First-principles data

r²SCAN+rVV10 gives Ba<sub>2</sub>Bi<sub>3</sub> (Pnna) a Ba 5p PDOS per atom integrated over occupied states of 6.0, a normalized first moment of the occupied Ba 5p projected density of states about E<sub>F</sub> of -13.84 eV, a Bi 6s PDOS per atom integrated over occupied states of 1.9, a normalized first moment of the occupied Bi 6s projected density of states about E<sub>F</sub> of -10.47 eV, a Bi 6p PDOS per atom integrated over occupied states of 4.0 and a normalized first moment of the occupied Bi 6p projected density of states about E<sub>F</sub> of -1.95 eV. r2SCAN meta-GGA gives MgHf<sub>3</sub>Mo (Pm-3m) an average volume per atom of 20.6 Å^3/atom. r2SCAN meta-GGA predicts that Sc2TaC2 (C2/c) has a formation energy per atom of -0.72 eV/atom. r2SCAN meta-GGA predicts that RbBe2AlF8 (R-3m) has a Rb 4p PDOS per atom integrated over occupied states of 6.0, an occupied Rb 4p band center relative to the valence band maximum of -6.61 eV, an Al 3p PDOS per atom integrated over occupied states of 0.5, an occupied Al 3p band center relative to the valence band maximum of -4.38 eV, a F 2p PDOS per atom integrated over occupied states of 5.7 and an occupied F 2p band center relative to the valence band maximum of -2.17 eV. r2SCAN meta-GGA predicts that Zn<sub>2</sub>InTaN<sub>4</sub> (Pmn2<sub>1</sub>) has a powder SHG coefficient of 8.93 pm/V, a max. d<sub>SHG</sub> (all polarizations parallel) of 14.1 pm/V and a Miller coefficient of 0.065 pm/V. r²SCAN with HSE06 band edges gives Zr on Y's site in scheelite-type YVO4 (I41/a) (remark: further charges may be stable) an unpaired electron count at charge +1 of 0.00 and an unpaired electron count at charge 0 of 1. r²SCAN+U gives LuCuMn<sub>2</sub>O<sub>4</sub> (P-3m1) a maximum local magnetic moment of 4.00 μB, a magnetisation μ<sub>0M</sub> of 0.00 T and an energy of the lowest non-ferromagnetic order relative to the ferromagnetic state of -83 meV per magnetic atom. r2SCAN meta-GGA predicts that Sc<sub>7</sub>Co<sub>2</sub>Te<sub>2</sub> (Imm2) has a bulk modulus B<sub>0</sub> of 74 GPa. HSE06 hybrid DFT gives Ba<sub>4</sub>SrMn<sub>2</sub>O<sub>9</sub> (P321) a theoretical E<sub>gap</sub> of 4.00 eV. r²SCAN+rVV10 gives Ca2CuAl (R3m) a layer strain upon isolation from the bulk of 0.9 %, a repeat distance per layer in the bulk of 7.19 Å and a shortest interlayer contact of 4.18 Å. r2SCAN meta-GGA predicts that SrMgAl4 (P6/mmm) has a ρ<sub>calc</sub> of 2.711 g/cm³, an average nearest-neighbour interatomic distance of 2.857 Å, a unit-cell parameter a of 4.611 Å, a unit-cell parameter c of 7.313 Å and an average distance from the Al site to its 10 nearest neighbors of 3.034 Å. HSE06 + SOC predicts that n-type carriers in MgPt(BO<sub>3</sub>)<sub>2</sub> (R-3) has an absolute Seebeck coefficient S(T = 300 K) at doping level N = 1e+18 cm⁻³ of -780 μV/K, an absolute Seebeck coefficient S(T = 300 K) at doping level N = 1e+19 cm⁻³ of -582 μV/K, an absolute Seebeck coefficient S(T = 300 K) at doping level N = 1e+20 cm⁻³ of -384 μV/K and an absolute Seebeck coefficient S(T = 300 K) at doping level N = 1e+21 cm⁻³ of -191 μV/K. r²SCAN+rVV10 predicts that ZrAt<sub>2</sub>Br (Cmcm) has a bare conduction-electron plasma energy E<sub>p</sub> of 2.22 eV, a minimum unscreened plasma energy over polarizations of 0.57 eV, an energy of the lowest plasmon mode of 1.53 eV, an interband absorption edge of 0.31 eV, a width Δ(ħω) of the transparency band above the plasmon of 1.19 eV and a total solar absorptance of an opaque surface of 74 %. r2SCAN meta-GGA gives NaTlCaF<sub>6</sub> (P4<sub>2</sub>nm) a principal EFG component V<sub>zz</sub> at the Ca site of 2.28 ×10²¹ V/m², a calcium electric field gradient (EFG) asymmetry parameter of 0.36, a Ca quadrupolar coupling constant C<sub>Q</sub> (absolute value) of 2.25 MHz and a highest ν<sub>NQR</sub>(Ca) of 0.475 MHz. PET-OMAD-S (machine-learned potential) gives orthorhombic SrCuO<sub>2</sub> (-2% equibiaxial strain in (010)) an average volume per atom of 13.7 Å^3/atom. r2SCAN meta-GGA gives a random alloy of SrNb0.5Ti0.5O3 (Pm-3m) an average volume per atom of 12.5 Å^3/atom. r2SCAN meta-GGA predicts that MnFe<sub>6</sub>Al<sub>3</sub> (P2<sub>1</sub>/m) has an average volume per atom of 12.5 Å^3/atom. RPA+ on r²SCAN's orbitals predicts that interstitial Li diffusion in CdTe (zinc-blende, +1 charge state) (remark: this method missed its lab check) has a 3D migration barrier of 0.32 eV. DFT (PBEsol) gives CuSn<sub>2</sub>Sb<sub>3</sub> (Cm) (ε<sub>biax</sub> = +1% in the (001) plane, all other strains zero) an electronic DOS in a window of about ±0.4 eV centered on the Fermi energy of 0.239 states/eV per atom, an elastic strain energy of 2.143 meV atom⁻¹ and a half-trace of the in-plane stress tensor (compression negative) of 1.113 GPa. r2SCAN meta-GGA gives Ba<sub>4</sub>GaSbO<sub>8</sub> (Cmmm) (T = 600 K) a 50% thermal conductivity accumulation frequency at 100 nm grain size of 60 1/cm and a 90% thermal conductivity accumulation frequency at 100 nm grain size of 362 1/cm. r2SCAN meta-GGA predicts that RhPd2PtGe2 (Pmc21) has a bare conduction-electron plasma energy E<sub>p</sub> of 3.10 eV, a minimum unscreened plasma energy over polarizations of 2.16 eV, an energy of the lowest plasmon mode of 17.73 eV, a total solar absorptance of an opaque surface of 44 %, a daylight transmission at 10 nm thickness of 24 % and a spectral width of the hyperbolic regime of 0.00 eV. HSE06 hybrid DFT gives the Ca–Hf complex (Ca<sub>Y</sub>–Hf<sub>Y</sub>) in cubic Y<sub>2</sub>O<sub>3</sub> (Ia-3) a magnetic moment (q = +1) of 1 μB, a magnetic moment (q = 0) of 0 μB and a magnetic moment (q = -1) of 1 μB. r2SCAN meta-GGA predicts that NbAu<sub>5</sub> (Cmmm) has a lowest zone-centre optic mode frequency (negative when imaginary) of 53.40 1/cm. r²SCAN+U predicts that Ca<sub>2</sub>MnAl<sub>2</sub>Si<sub>4</sub>BO<sub>16</sub> (P-1) has a theoretical E<sub>g</sub>^dir of 0.26 eV.